DFT results

Compound	Space group	System	Theory	Magnetization M [μB/atom]
LiMnMoO$_{4}$F	P$\bar{1}$, no. 2	-	r2SCAN	0.0
VPd$_{5}$Te	P4/mmm, no. 123	-	r2SCAN	0.0
LiCr$_{2}$P$_{3}$O$_{10}$	P2$_{1}$/m, no. 11	-	r²SCAN+U	0.0
TbTe	Fm$\bar{3}$m, no. 225	-1% biaxial strain in the (110) plane	HSE06	3.1
Mn$_{3}$Fe$_{2}$CoNi$_{3}$	P4mm, no. 99	-	r2SCAN	2.4
Co4GaAl3	Im-3m	-	r2SCAN	0.0
Ag2PbMnF8	P2/m	-	r²SCAN+U	0.0
ZrFeCoSn	F$\bar{4}$3m, no. 216	-	r2SCAN	0.0